Computed values

With r2SCAN, we obtain for CaPt(BO3)2 (R-3, #148) (at 300 K) a wavenumber below which vibrational modes carry 50% of the heat current of 83 1/cm and a wavenumber below which vibrational modes carry 90% of the heat current of 168 1/cm.
With r2SCAN, we obtain for LuOs2 (P6_3/mmc, #194) a reflectance at 450 nm of 56 %, a reflectance at 550 nm of 61 %, a reflectance at 633 nm of 63 % and a reflectance at 650 nm of 63 %.
Calculations on K2NaIrH6 (Fm-3m) with r2SCAN yield a ΔHf of -0.46 eV atom⁻¹.
With r2SCAN, we obtain for Mg2Ir3Zn3 (Amm2, #38) a shear modulus G of 62.2 GPa, an E-modulus of 165 GPa, a Poisson coefficient of 0.32, a theoretical density of 11.5 g/cm³, an incompressibility K of 155 GPa and a universal anisotropy index A^U of 0.20.
Calculations on PtSeO3 (P2_1/m, #11) with HSE06 yield a calculated lowest direct bandgap of 3.49 eV, a calculated Eg (with SOC) of 3.17 eV and a calculated Eg^dir (with SOC) of 3.32 eV.
With r2SCAN, we obtain for Y2HfIr4Ga3 (P-4m2) a shear modulus G of 28.9 GPa, an E-modulus of 81.5 GPa, a Poisson coefficient of 0.41, a theoretical density of 11.8 g/cm³ and an incompressibility K of 144 GPa.
Calculations on ScZrPd2 (P4/mmm) with r2SCAN yield a plasma frequency of 5.98 eV, a root-mean-square Fermi velocity of 5.35 ×10⁵ m/s, a ρ0λ product of 7.69 ×10⁻¹⁶ Ω m², a lowest plasma frequency ωp of 5.78 eV, an ωp,max of 6.37 eV and a ρ0λ along the best axis of 6.96 ×10⁻¹⁶ Ω m².
With PET-OMat-S (machine-learned potential), we obtain for Rb4Mg4BiAs3 (I4mm, #107) a Voigt–Reuss–Hill shear modulus of 13.36 GPa, a modulus of elasticity (Hill average) of 32.64 GPa, a highest Gamma-point phonon wavenumber of the calculated cell of 283.6 1/cm, an E_mix (ref. RbMgAs and RbMgBi, both P4/nmm) of 16.40 meV per atom, a ν (Hill average) of 0.222 and an isotropic aggregate VP of 3.130 km s⁻¹.
Calculations on U2NpZrN4 (P2/m, #10) with r2SCAN yield a PDOS(EF) of uranium 6d orbitals per eV per atom of U of 0.20, a PDOS(EF) of uranium 5f orbitals per eV per atom of U of 1.06, a PDOS(EF) of neptunium 6d orbitals per eV per atom of Np of 0.25, a PDOS(EF) of neptunium 5f orbitals per eV per atom of Np of 1.15, a PDOS(EF) of zirconium 4d orbitals per eV per atom of Zr of 0.39 and a PDOS(EF) of nitrogen 2p orbitals per eV per atom of N of 0.034.
With r2SCAN, we obtain for CaPdAgSn (F-43m, #216) an interband part of Im ε(ω) at a photon energy of 0.5 eV of 26, an interband part of Im ε(ω) at a photon energy of 0.75 eV of 10, an interband part of Im ε(ω) at a photon energy of 1 eV of 9.1, an interband part of Im ε(ω) at a photon energy of 1.25 eV of 9.7, an interband part of Im ε(ω) at a photon energy of 1.5 eV of 13 and an interband part of Im ε(ω) at a photon energy of 2 eV of 26.
Calculations on C7H5F2NO (P2_1, #4) with HSE06 yield a calculated electronic band gap of 4.80 eV.
Calculations on the F_O defect in BaSrZn2O2Se2 (P3m1, #156) (site 1c at 2/3 1/3 0.45) with HSE06 (remark: further charges may be stable) yield a charge-state transition level (0/1+) referenced to the VBM of 3.11 eV and a charge-state transition level (0/1+) under the CBM of 0.03 eV.
With r2SCAN, we obtain for the (20-1) surface of Pd5Se2 (C2/c) a surface energy per unit area of 0.71 J/m^2.
With HSE06, we obtain for Mg2TaPd3 (P4/mmm, #123) a density of states N(E) averaged over approximately EF ± 0.4 eV of 0.348 states/eV per atom.
With WC, we obtain for Co2AgCu (R-3m, #166) (spins up-up-down-down) a density of states N(E) averaged over approximately EF ± 0.4 eV of 1.420 states/eV per atom and a maximum local spin moment of 1.484 Bohr magnetons.
Calculations on holes in zircon-type lutetium orthovanadate with r2SCAN with spin–orbit coupling (remark: The holes are so heavy that they may hop rather than move in bands, which the calculation assumes) yield a S (600 K, doping 1e+18 cm⁻³) of 890 uV/K, a S (600 K, doping 1e+19 cm⁻³) of 692 uV/K, a S (600 K, doping 1e+20 cm⁻³) of 493 uV/K and a S (600 K, doping 1e+21 cm⁻³) of 298 uV/K.